- a-SiO₂/largely crystalline HfO₂ with a mixed DyO_x–LaO_x layer (75% Dy, 25% La): r²SCAN (remark: a learned potential made the glass) threshold shift -0.403 V, added thickness 2.624 Å, energy per cation from its crystalline oxide -0.207 eV